Within r²SCAN, Mg2CuAu9 in P4/mmm is found to have a rigidity modulus of 24.8 GPa, a Young's modulus of 70.1 GPa, a Poisson's ratio ν of 0.41, a theoretical density of 15.4 g/cm³, a bulk modulus B of 135 GPa and a universal anisotropy index A^U of 0.54.
Within r²SCAN, WFe₁₄Si in No. 65 is found to have a saturation magnetization of 2.10 T and a spin polarization ratio at the Fermi level of -30 %.
Within HSE, TlFe₂Cl₆ in No. 5 is found to have a calculated E_g (direct) of 1.88 eV and a calculated E_g^SOC of 1.79 eV.
ZrSeH₂ in No. 160 was studied in GGA-PBEsol, where its compression modulus equals 110 GPa.
Within HSE06@PBE, HfOS in No. 198 (ε = +3% along [001], all other strain components zero) is found to have a calculated E_g of 4.1 eV.
ScZr4Se8 in R-3m was studied in r²SCAN, where its lightness in the CIE L*a*b* color space equals 68, its a* (CIELAB colour) equals -13, its yellowness (b*) equals 15 and its CIE 1976 a,b chroma equals 19.
Ag2MgTiS4 in I-4 was studied in r²SCAN, where its rms thermal displacement of Ag atoms parallel to c at 298 K equals 0.196 Å, its Ag RMS displacement ⊥ c at 298 K equals 0.185 Å, its rms thermal displacement of Mg atoms parallel to c at 298 K equals 0.140 Å, its Mg RMS displacement ⊥ c at 298 K equals 0.141 Å, its rms thermal displacement of Ti atoms parallel to c at 298 K equals 0.111 Å and its Ti RMS displacement ⊥ c at 298 K equals 0.113 Å.
Nb₂TaSiGe₅ in No. 5 ((001) in-plane biaxial strain of +2.4%, no out-of-plane cell relaxation) was studied in PBEsol+DMFT, where its largest paramagnetic-state d-shell local moment at long times equals 0.029 Bohr magnetons, its largest instantaneous d-shell magnetic moment equals 1.730 Bohr magnetons and its quasiparticle mass enhancement equals 1.054.